orthorhombic Mn2NSe in #63 by r2SCAN meta-GGA => unit cell volume 265.1 Å³, number of formula units Z 4
Ti4SnC2Bi in P-6m2 by r2SCAN meta-GGA => cell volume (Z = 1) 123.4 Å³